Calculated properties

formula & space group & method & computed VBM–CBM gap [eV] \\
\hline
C14H10CdO6 & P2/c & r²SCAN+rVV10 & 3.19 \\